DFT results

At the r2SCAN level, BaSrPtO4 (space group I4mm) shows an E above hull of 73 meV/atom, a cohesive energy of the solid of 5.03 eV atom⁻¹, a DOS at E<sub>F</sub> of 0.10 per eV per atom, a band value of the electronic specific heat coefficient of 1.61 mJ/(mol K²), a crystallographic density D<sub>x</sub> of 7.77 g/cm3 and a heat of formation with spin-orbit effects included of -2.061 eV atom⁻¹.
According to r2SCAN, ordered MgIn<sub>0.5</sub>Ga<sub>0.5</sub> (space group Fm-3m, no. 225) has an E above hull of 64 meV/atom, a cohesive energy of the solid of 2.26 eV atom⁻¹, a DOS at E<sub>F</sub> of 0.28 per eV per atom, a band value of the electronic specific heat coefficient of 1.30 mJ/(mol K²) and a crystallographic density D<sub>x</sub> of 4.64 g/cm3.
According to r2SCAN, TiTa<sub>4</sub>Mo (space group C2/m, no. 12) has an E above hull of 44 meV/atom, a cohesive energy of the solid of 7.06 eV atom⁻¹, a DOS at E<sub>F</sub> of 1.19 per eV per atom, a band value of the electronic specific heat coefficient of 16.80 mJ/(mol K²), a crystallographic density D<sub>x</sub> of 13.79 g/cm3 and a heat of formation with spin-orbit effects included of -0.049 eV atom⁻¹.
At the r2SCAN level, LaY3Co (space group C2/m) shows an E above hull of 14 meV/atom, a cohesive energy of the solid of 4.24 eV atom⁻¹, a DOS at E<sub>F</sub> of 0.82 per eV per atom, a band value of the electronic specific heat coefficient of 9.65 mJ/(mol K²) and a crystallographic density D<sub>x</sub> of 5.20 g/cm3.
At the r2SCAN+rVV10 level, Ba<sub>8</sub>Rh<sub>2</sub>Ir (space group C2/m, no. 12) shows an E above hull of 54 meV/atom, a cohesive energy of the solid of 3.52 eV atom⁻¹, a DOS at E<sub>F</sub> of 0.68 per eV per atom, a band value of the electronic specific heat coefficient of 17.5 mJ/(mol K²), a crystallographic density D<sub>x</sub> of 5.16 g/cm3 and a heat of formation with spin-orbit effects included of -0.136 eV atom⁻¹.
At the r2SCAN level, Ca<sub>4</sub>InO<sub>5</sub> (space group I4/m, no. 87) shows an E above hull of 124 meV/atom, a cohesive energy of the solid of 5.26 eV atom⁻¹, a DOS at E<sub>F</sub> of 0.09 per eV per atom, a band value of the electronic specific heat coefficient of 2.1 mJ/(mol K²) and a crystallographic density D<sub>x</sub> of 4.20 g/cm3.
At the r2SCAN level, Pd<sub>4</sub>Cu<sub>3</sub>Zn<sub>2</sub> (space group P-3m1, no. 164) shows an E above hull of 52 meV/atom, a cohesive energy of the solid of 3.77 eV atom⁻¹, a DOS at E<sub>F</sub> of 0.31 per eV per atom, a band value of the electronic specific heat coefficient of 6.57 mJ/(mol K²) and a crystallographic density D<sub>x</sub> of 10.31 g/cm3.
According to r2SCAN, Ba<sub>3</sub>Sr<sub>2</sub>Au<sub>4</sub> (space group C2/m, no. 12) has an E above hull of 48 meV/atom, a cohesive energy of the solid of 3.29 eV atom⁻¹, a DOS at E<sub>F</sub> of 0.64 per eV per atom, a band value of the electronic specific heat coefficient of 13.50 mJ/(mol K²), a crystallographic density D<sub>x</sub> of 6.48 g/cm3 and a heat of formation with spin-orbit effects included of -0.679 eV atom⁻¹.
At the r2SCAN level, MnPdAs<sub>2</sub> (space group Pmn2<sub>1</sub>, no. 31) shows an E above hull of 54 meV/atom, a cohesive energy of the solid of 3.63 eV atom⁻¹, a DOS at E<sub>F</sub> of 0.44 per eV per atom, a band value of the electronic specific heat coefficient of 4.20 mJ/(mol K²) and a crystallographic density D<sub>x</sub> of 7.46 g/cm3.
According to r2SCAN, CuZr<sub>4</sub>S<sub>8</sub> (space group F-43m, no. 216) has an E above hull of 0.0 meV/atom, a cohesive energy of the solid of 5.53 eV atom⁻¹, a DOS at E<sub>F</sub> of 0.28 per eV per atom, a band value of the electronic specific heat coefficient of 8.6 mJ/(mol K²) and a crystallographic density D<sub>x</sub> of 4.02 g/cm3.
At the r2SCAN level, CaRh<sub>2</sub>Ge (space group P6<sub>3</sub>/mmc, no. 194) shows an E above hull of 5 meV/atom, a cohesive energy of the solid of 4.93 eV atom⁻¹, a DOS at E<sub>F</sub> of 0.53 per eV per atom, a band value of the electronic specific heat coefficient of 5.00 mJ/(mol K²) and a crystallographic density D<sub>x</sub> of 7.63 g/cm3.
At the r2SCAN level, Mo<sub>3</sub>Rh<sub>4</sub> (space group Immm, no. 71) shows an E above hull of 44 meV/atom, a cohesive energy of the solid of 5.70 eV atom⁻¹, a DOS at E<sub>F</sub> of 0.77 per eV per atom, a band value of the electronic specific heat coefficient of 12.74 mJ/(mol K²) and a crystallographic density D<sub>x</sub> of 11.52 g/cm3.
At the r2SCAN level, NiCu<sub>3</sub> (space group Pm-3m, no. 221) shows an E above hull of 32 meV/atom, a cohesive energy of the solid of 4.05 eV atom⁻¹, a DOS at E<sub>F</sub> of 0.47 per eV per atom, a band value of the electronic specific heat coefficient of 4.48 mJ/(mol K²) and a crystallographic density D<sub>x</sub> of 9.30 g/cm3.
According to r2SCAN, In<sub>2</sub>Cr<sub>3</sub>O<sub>8</sub> (space group C2/m, no. 12) has an E above hull of 21 meV/atom, a cohesive energy of the solid of 5.05 eV atom⁻¹, a DOS at E<sub>F</sub> of 0.35 per eV per atom, a band value of the electronic specific heat coefficient of 10.8 mJ/(mol K²) and a crystallographic density D<sub>x</sub> of 5.90 g/cm3.
At the r2SCAN level, Zr<sub>2</sub>Ni<sub>2</sub>Sn (space group P4/mbm, no. 127) shows an E above hull of 46 meV/atom, a cohesive energy of the solid of 5.38 eV atom⁻¹, a DOS at E<sub>F</sub> of 0.46 per eV per atom, a band value of the electronic specific heat coefficient of 5.45 mJ/(mol K²), a crystallographic density D<sub>x</sub> of 8.14 g/cm3 and a heat of formation with spin-orbit effects included of -0.589 eV atom⁻¹.
At the r2SCAN level, SrCuAu<sub>4</sub>In<sub>2</sub> (space group R-3m, no. 166) shows an E above hull of 81 meV/atom, a cohesive energy of the solid of 3.40 eV atom⁻¹, a DOS at E<sub>F</sub> of 0.34 per eV per atom, a band value of the electronic specific heat coefficient of 6.32 mJ/(mol K²), a crystallographic density D<sub>x</sub> of 11.35 g/cm3 and a heat of formation with spin-orbit effects included of -0.377 eV atom⁻¹.
At the r2SCAN level, YSc<sub>5</sub>Pd<sub>6</sub> (space group Cmmm, no. 65) shows an E above hull of 18 meV/atom, a cohesive energy of the solid of 4.96 eV atom⁻¹, a DOS at E<sub>F</sub> of 0.61 per eV per atom, a band value of the electronic specific heat coefficient of 17.2 mJ/(mol K²) and a crystallographic density D<sub>x</sub> of 7.13 g/cm3.
According to r2SCAN, SrMg2Ag4Zn (space group R-3m) has an E above hull of 96 meV/atom, a cohesive energy of the solid of 2.41 eV atom⁻¹, a DOS at E<sub>F</sub> of 0.34 per eV per atom, a band value of the electronic specific heat coefficient of 6.32 mJ/(mol K²) and a crystallographic density D<sub>x</sub> of 6.15 g/cm3.
According to r2SCAN, Cs<sub>3</sub>AgPd<sub>2</sub>F<sub>9</sub> (space group P-3m1, no. 164) has an E above hull of 15 meV/atom, a cohesive energy of the solid of 3.53 eV atom⁻¹, a DOS at E<sub>F</sub> of 0.22 per eV per atom, a band value of the electronic specific heat coefficient of 7.8 mJ/(mol K²) and a crystallographic density D<sub>x</sub> of 5.82 g/cm3.
According to r2SCAN, Nb<sub>2</sub>Cr<sub>3</sub>Mn (space group P6<sub>3</sub>/mmc, no. 194) has an E above hull of 134 meV/atom, a cohesive energy of the solid of 4.30 eV atom⁻¹, a DOS at E<sub>F</sub> of 0.79 per eV per atom, a band value of the electronic specific heat coefficient of 11.16 mJ/(mol K²) and a crystallographic density D<sub>x</sub> of 7.85 g/cm3.
According to r2SCAN, Hf<sub>3</sub>NbC<sub>4</sub> (space group Cmmm, no. 65) has an E above hull of 1 meV/atom, a cohesive energy of the solid of 7.99 eV atom⁻¹, a DOS at E<sub>F</sub> of 0.19 per eV per atom, a band value of the electronic specific heat coefficient of 3.60 mJ/(mol K²), a crystallographic density D<sub>x</sub> of 11.57 g/cm3 and a heat of formation with spin-orbit effects included of -0.989 eV atom⁻¹.
According to r2SCAN, AgIrAsO<sub>6</sub> (space group P-31c, no. 163) has an E above hull of 47 meV/atom, a cohesive energy of the solid of 4.15 eV atom⁻¹, a DOS at E<sub>F</sub> of 0.33 per eV per atom, a band value of the electronic specific heat coefficient of 7.11 mJ/(mol K²), a crystallographic density D<sub>x</sub> of 7.39 g/cm3 and a heat of formation with spin-orbit effects included of -0.838 eV atom⁻¹.
According to r2SCAN, BaNi<sub>2</sub>P<sub>3</sub> (space group Cmcm, no. 63) has an E above hull of 0.0 meV/atom, a cohesive energy of the solid of 4.41 eV atom⁻¹, a DOS at E<sub>F</sub> of 0.30 per eV per atom, a band value of the electronic specific heat coefficient of 4.26 mJ/(mol K²) and a crystallographic density D<sub>x</sub> of 4.96 g/cm3.
According to r2SCAN, CsPtF6 (space group R-3m) has an E above hull of 7 meV/atom, a cohesive energy of the solid of 3.40 eV atom⁻¹, a DOS at E<sub>F</sub> of 0.32 per eV per atom, a band value of the electronic specific heat coefficient of 6.00 mJ/(mol K²), a crystallographic density D<sub>x</sub> of 4.93 g/cm3 and a heat of formation with spin-orbit effects included of -1.985 eV atom⁻¹.
According to r2SCAN, Hf<sub>3</sub>Au<sub>4</sub> (space group I4/mmm, no. 139) has an E above hull of 0.0 meV/atom, a cohesive energy of the solid of 5.28 eV atom⁻¹, a DOS at E<sub>F</sub> of 0.35 per eV per atom, a band value of the electronic specific heat coefficient of 5.74 mJ/(mol K²), a crystallographic density D<sub>x</sub> of 16.63 g/cm3 and a heat of formation with spin-orbit effects included of -0.631 eV atom⁻¹.
According to r2SCAN, Nb<sub>2</sub>V<sub>5</sub>W<sub>4</sub> (space group P-1, no. 2) has an E above hull of 80 meV/atom, a cohesive energy of the solid of 6.20 eV atom⁻¹, a DOS at E<sub>F</sub> of 1.00 per eV per atom, a band value of the electronic specific heat coefficient of 26.1 mJ/(mol K²), a crystallographic density D<sub>x</sub> of 11.76 g/cm3 and a heat of formation with spin-orbit effects included of -0.002 eV atom⁻¹.
At the r2SCAN level, ordered Zr<sub>0.5</sub>Ti<sub>0.5</sub>Mo<sub>7</sub> (space group Cmmm, no. 65) shows an E above hull of 39 meV/atom, a cohesive energy of the solid of 5.61 eV atom⁻¹, a DOS at E<sub>F</sub> of 0.50 per eV per atom, a band value of the electronic specific heat coefficient of 9.36 mJ/(mol K²) and a crystallographic density D<sub>x</sub> of 9.65 g/cm3.
According to r2SCAN+rVV10, SrCaCuSb2 (space group Cmc21) has an E above hull of 87 meV/atom, a cohesive energy of the solid of 3.63 eV atom⁻¹, a DOS at E<sub>F</sub> of 0.53 per eV per atom, a band value of the electronic specific heat coefficient of 6.30 mJ/(mol K²), a crystallographic density D<sub>x</sub> of 5.13 g/cm3 and a heat of formation with spin-orbit effects included of -0.856 eV atom⁻¹.
At the r2SCAN level, Mg<sub>2</sub>Pt<sub>2</sub>Sn (space group Immm, no. 71) shows an E above hull of 114 meV/atom, a cohesive energy of the solid of 4.30 eV atom⁻¹, a DOS at E<sub>F</sub> of 0.35 per eV per atom, a band value of the electronic specific heat coefficient of 4.10 mJ/(mol K²), a crystallographic density D<sub>x</sub> of 9.89 g/cm3 and a heat of formation with spin-orbit effects included of -0.661 eV atom⁻¹.
According to r2SCAN, CaCoAgGe (space group P4/nmm, no. 129) has an E above hull of 130 meV/atom, a cohesive energy of the solid of 3.66 eV atom⁻¹, a DOS at E<sub>F</sub> of 0.49 per eV per atom, a band value of the electronic specific heat coefficient of 4.60 mJ/(mol K²) and a crystallographic density D<sub>x</sub> of 5.97 g/cm3.
At the r2SCAN level, Sc<sub>2</sub>AuIn (space group P4/mmm, no. 123) shows an E above hull of 24 meV/atom, a cohesive energy of the solid of 4.16 eV atom⁻¹, a DOS at E<sub>F</sub> of 0.66 per eV per atom, a band value of the electronic specific heat coefficient of 6.16 mJ/(mol K²), a crystallographic density D<sub>x</sub> of 7.96 g/cm3 and a heat of formation with spin-orbit effects included of -0.712 eV atom⁻¹.
According to r2SCAN, EuTiN2 (space group Pmmn) has an E above hull of 0.0 meV/atom, a cohesive energy of the solid of 5.77 eV atom⁻¹, a DOS at E<sub>F</sub> of 0.26 per eV per atom, a band value of the electronic specific heat coefficient of 2.40 mJ/(mol K²) and a crystallographic density D<sub>x</sub> of 6.85 g/cm3.